{"formula": "BeCs2GeTe4", "sg": "Fddd", "xc": "r2SCAN+rVV10", "energy above the ground-state hull [meV/atom]": 34, "cohesive energy [eV per atom]": 3.13, "theoretical density [g/cm3]": 4.61, "DFT+SOC formation energy [eV per atom]": -0.690}